Computed values

[r2SCAN] MoPt12Al3 [P4/mmm, #123]: magnetic moment per atom = 0.0 Bohr magnetons per atom
[r2SCAN+rVV10] Li2Pb5Cl12 [C2/m, #12]: number of electrons in occupied 6s states per Pb atom = 2.0, VBM-referenced center of mass of the occupied Pb 6s partial DOS = -6.24 eV, number of electrons in occupied 6p states per Pb atom = 1.2, number of electrons in occupied 3p states per Cl atom = 5.5, VBM-referenced center of mass of the occupied Cl 3p partial DOS = -2.07 eV
[r2SCAN] alpha-trizinc diphosphide [P42/nmc, #137]: orientationally averaged effective hole mass (harmonic average) = 0.238 m₀
[r2SCAN] Heusler LuPd2In: imaginary part of the interband dielectric function at 3 eV = 4.8, imaginary part of the interband dielectric function at 5 eV = 7.9
[HSE06] PdB2O4 [I-42d], N on O's site, site 16e at 0.07 0.66 0.25: acceptor ionization energy (0/-1) = 2.28 eV, (0/-1) level's depth below the conduction band minimum = 0.64 eV
[r2SCAN+rVV10] InSn5Sb6 [P3m1]: magnetic moment per atom = 0.0 Bohr magnetons per atom
[r2SCAN] CaEu2UN4 [I4/mmm, #139]: magnetic moment per atom = 1.8 Bohr magnetons per atom
[PBEsol] Cs4BiSb3N4 [Cm, #8]: average volume per atom = 36 A^3/atom
[r2SCAN] Y3Ir2In3 [P-62m, #189]: electrical resistivity along the a axis at 300 K = 59 μΩ-cm, ρ (I ∥ c) at 300 K = 46 μΩ-cm
[r2SCAN+rVV10 with HSE06 band edges] HgGa4As4Se [R3m, #160], Li_Hg defect: acceptor ionization energy (0/-1) = 0.02 eV, (0/-1) level's depth below the conduction band minimum = 0.96 eV
[HSE06] Nb2MoO8 [Cm, #8]: computed band gap = 3.2 eV
[PBEsol] 2H-silver aluminum oxide: min. optical phonon freq. at Γ (imag. as negative) = 48.59 cm^-1, direction-averaged lattice contribution to the thermal conductivity at 300 K = 41.97 W m-1 K-1, lattice thermal conductivity perpendicular to the c axis at 300 K = 45.03 W m-1 K-1, c-axis component of the lattice thermal conductivity tensor at 300 K = 35.84 W m-1 K-1, average κL at 300 K (isotopically pure) = 42.49 W m-1 K-1
[r2SCAN] Ac2Au [Pnma, #62], (010) facet: E_vac − EF = 2.9 eV
[r2SCAN + spin-orbit coupling] tetragonal CsAuI3 perovskite [I4/mmm, #139] (remark: The undoped crystal's own electrons and holes change the coefficient by 10 μV/K or more up to 10¹⁹ per cm³ at 600 K and up to 10¹⁹ at 900 K, and the second set's often at heavier doping and lower temperature too. Those values, of which some even have their sign reversed, hang on the gap, and on giving electrons and holes the same relaxation time. r2SCAN usually makes a gap too narrow. HSE06 gives these bands a gap of 0.73 eV): intrinsic thermopower at 300 K with a scattering rate proportional to the density of states = -13 uV/K, intrinsic thermopower at 600 K with a scattering rate proportional to the density of states = -108 uV/K, intrinsic thermopower at 900 K with a scattering rate proportional to the density of states = -124 uV/K
[r2SCAN+U] Tl3CaNi2F9 [P-3m1, #164]: energy above the convex hull = 8 meV/atom, calculated density = 7.04 g/cm^3, formation energy E_f calculated with spin–orbit coupling (SOC) = -2.512 eV per atom
[LDA] V2CoC [R3m, #160], on the lattice of V2IrC: magnetic moment per atom = 0.1 Bohr magnetons per atom
[r2SCAN+rVV10] Y3GaO6 [Cmc21]: magnetic moment per atom = 0.0 Bohr magnetons per atom
[r2SCAN+U] Ba3MnHf2O9 [P-3m1, #164]: computed direct band gap = 2.45 eV, computed E_gap with SO coupling = 2.41 eV
[r2SCAN] Sc2Ti2Sn2N [I4/mmm]: Sc 3d PDOS at EF (states/eV/Sc atom) = 1.05, Ti 3d PDOS at EF (states/eV/Ti atom) = 1.05, Sn 5s PDOS at EF (states/eV/Sn atom) = 0.003, Sn 5p PDOS at EF (states/eV/Sn atom) = 0.13, N 2p PDOS at EF (states/eV/N atom) = 0.058
[HSE06 + spin-orbit coupling] ordered In0.125Al0.875N [Cm, #8], valence-band holes: Seebeck coefficient (1e+18 cm⁻³ doping, 900 K) = 836 uV/K, Seebeck coefficient (1e+19 cm⁻³ doping, 900 K) = 638 uV/K, Seebeck coefficient (1e+20 cm⁻³ doping, 900 K) = 440 uV/K, Seebeck coefficient (1e+21 cm⁻³ doping, 900 K) = 246 uV/K
[r2SCAN] WFeRu2 [P4/mmm, #123]: logarithmic volume derivative of the magnetic moment = 2.08, inverse volume compressibility = 260 GPa
[r2SCAN+SOC] Sc4Ru3In [P4/mmm, #123], Ti_Sc defect, 1 in 16: N(E) within ~0.4 eV of EF = 0.495 states/eV per atom
[r2SCAN] MgGaSn4 [P21/c, #14]: unscreened intraband plasma energy = 5.90 eV, unscreened plasma energy (minimum over polarisation directions) = 4.88 eV, lowest bulk plasmon energy = 13.30 eV, localized surface plasmon resonance quality factor −ε1/ε2 at 633 nm = 1.2, αs (opaque sample) = 17 %, visible light transmittance of a 10 nm film = 12 %
[r2SCAN+rVV10 with HSE06 band edges] cubic NdMg2 (110)/cubic BeS (110) (remark: this method failed a lab check: a barrier's change between two metals on one substrate; 4f levels left out): n-SBH = 1.23 eV, p-SBH = 2.85 eV
[HSE06] amorphous Al2O3, interstitial Ti (remark: this method missed its lab check; a learned potential made the glass): SD of vertical charge transition level from E_VBM across defect sites (q: +3 → +2) = 0.30 eV, SD of vertical charge transition level from E_VBM across defect sites (q: +2 → +3) = 0.48 eV, SD of vertical charge transition level from E_VBM across defect sites (q: +1 → +2) = 0.45 eV, SD of vertical charge transition level from E_VBM across defect sites (q: 0 → +1) = 0.36 eV
[r2SCAN+rVV10] BaLa5S6 [C2/m, #12]: wavelength of the reflectance dip = 390 nm, dip reflectance = 5 %
[TPSSh] Sn2PtS3Se3 [P3m1, #156]: computed smallest valence-to-conduction band gap at the same k-point = 1.818 eV
[r2SCAN+rVV10] KPbBiBr6 [P-31c]: average volume per atom = 37 A^3/atom
[r2SCAN] Mg4Cd2N [I41/amd, #141], elements: metals: lowest E_f (antisite pair) = 1.09 eV
[r2SCAN] Y3PdPt2InSn2 [Amm2, #38]: computed band gap = 0.0 eV
[r2SCAN] a-Ta0.9Si0.1O2.45/4H-SiC stack (remark: a learned potential made the glass): insulator density = 6.318 g/cm^3, electronic contribution to the insulator's dielectric constant = 3.670
[r2SCAN+rVV10] monoclinic Nb2Se (001) deposited on rhombohedral NaLuS2 (10-14) (remark: this method failed a lab check: work of separation): ideal work of separation = 0.64 J m-2